SrMg2Ag4 (space group I4/mmm), +3% uniaxial strain along [110], other dimensions held / r²SCAN / strain energy per atom 5.579 meV atom⁻¹ / σ_uniaxial (tensile > 0) 2.740 GPa
ZnBeSe₂ (space group P4̄m2), uniaxial strain ∥ [001]: +1% / GGA-PBEsol / strain energy per atom 0.370 meV atom⁻¹ / σ_uniaxial (tensile > 0) 0.727 GPa
AgAlF₆ (space group R3̄), uniaxial strain ∥ [0001]: -1% / GGA-PBEsol / strain energy per atom 0.315 meV atom⁻¹ / σ_uniaxial (tensile > 0) -0.613 GPa
Ca₅Sr₃As₄ (space group C2), shear strain of +2.25% between the [010] and [001] directions / GGA-PBEsol / strain energy per atom 0.899 meV atom⁻¹ / shear component of the stress tensor 0.454 GPa
Hg₃CdSTe₃ (space group Amm2), +1.6% biaxial strain in (001), no Poisson relaxation / PET-OMAD-S (machine-learned potential) / strain energy per atom 4.380 meV atom⁻¹ / avg. in-plane stress (+ = tension) 1.332 GPa
Ni₂PdMoGe₂ (space group P4mm), uniaxial strain ∥ [001]: -1.5% / SevenNet-l3i5 (machine-learned potential) / strain energy per atom 1.556 meV atom⁻¹ / σ_uniaxial (tensile > 0) -2.416 GPa
Cs2NaIrCl6 (space group Fm-3m), -0.8% uniaxial strain along [110] / GGA-PBEsol / strain energy per atom 0.170 meV atom⁻¹ / σ_uniaxial (tensile > 0) -0.257 GPa
magnesium metasilicate post-perovskite (space group Cmcm), uniaxial strain ∥ [010]: +1% / WC / strain energy per atom 0.983 meV atom⁻¹ / σ_uniaxial (tensile > 0) 3.734 GPa
NbRbCs₂OF₅ (space group I4mm), (100) plane strained biaxially by +1% / SevenNet-0 (machine-learned potential) / strain energy per atom 0.443 meV atom⁻¹ / avg. in-plane stress (+ = tension) 0.314 GPa
AlGa₂NP₂ (space group I4̄m2), uniaxial strain ∥ [001]: -1.5% / r²SCAN / strain energy per atom 1.358 meV atom⁻¹ / σ_uniaxial (tensile > 0) -1.641 GPa
delafossite silver aluminum oxide (space group R3̄m), (101̄0) plane strained biaxially by +0.75% / GGA-PBEsol / strain energy per atom 1.453 meV atom⁻¹ / avg. in-plane stress (+ = tension) 3.108 GPa
Mg2TaN3 (space group C2/c), -0.75% uniaxial strain along [010] / MACE-MPA-0 (machine-learned potential) / strain energy per atom 0.201 meV atom⁻¹ / σ_uniaxial (tensile > 0) -0.688 GPa
Na2AuGaF6 (space group C2/m), -1% biaxial strain in the (100) plane / r²SCAN / strain energy per atom 0.898 meV atom⁻¹ / avg. in-plane stress (+ = tension) -0.649 GPa
CuAg₂Mg (space group I4/mmm), (110) plane strained biaxially by +1.2% / PET-OMAD-S (machine-learned potential) / strain energy per atom 2.132 meV atom⁻¹ / avg. in-plane stress (+ = tension) 1.831 GPa
HfFe2Pd9 (space group P4/mmm), +2% biaxial strain in the (110) plane / PET-OMat-S (machine-learned potential) / strain energy per atom 10.88 meV atom⁻¹ / avg. in-plane stress (+ = tension) 5.585 GPa
MgTl2SiTe4 (space group I-42m), -3% uniaxial strain along [100] / GGA-PBEsol / strain energy per atom 2.508 meV atom⁻¹ / σ_uniaxial (tensile > 0) -0.904 GPa
PbPd₇P₂ (space group I4/mmm), (001) plane strained biaxially by -2.4% / PET-OMat-S (machine-learned potential) / strain energy per atom 13.44 meV atom⁻¹ / avg. in-plane stress (+ = tension) -5.662 GPa
GaBP₂ (space group P3m1), (112̄0) plane strained biaxially by -0.8% / r²SCAN / strain energy per atom 1.843 meV atom⁻¹ / avg. in-plane stress (+ = tension) -2.359 GPa
MoNb (space group Pm3̄m), uniaxial strain ∥ [110]: -2% / PET-OMAD-S (machine-learned potential) / strain energy per atom 2.882 meV atom⁻¹ / σ_uniaxial (tensile > 0) -2.827 GPa
LiSc₂Mg₂ (space group I4/mmm), (100) plane strained biaxially by +3% / SevenNet-0 (machine-learned potential) / strain energy per atom 4.125 meV atom⁻¹ / avg. in-plane stress (+ = tension) 1.049 GPa
GaNbO₄ (gallium niobate) (space group C2/m), (010) plane strained biaxially by +3% / PET-MAD-S 1.6 (machine-learned potential) / strain energy per atom 17.83 meV atom⁻¹ / avg. in-plane stress (+ = tension) 7.069 GPa
Zn₂Au₂Pd (space group R3̄m), (0001) plane strained biaxially by -0.5% / MACE-MPA-0 (machine-learned potential) / strain energy per atom 0.487 meV atom⁻¹ / avg. in-plane stress (+ = tension) -0.964 GPa
pyrite-type lead(IV) oxide, uniaxial strain ∥ [001]: +3% / TM / strain energy per atom 4.382 meV atom⁻¹ / σ_uniaxial (tensile > 0) 3.768 GPa
Bi₂Se₃ (bismuth triselenide) (space group P2₁/m), (100) plane strained biaxially by -4.5% / BLYP / strain energy per atom 21.58 meV atom⁻¹ / avg. in-plane stress (+ = tension) -2.152 GPa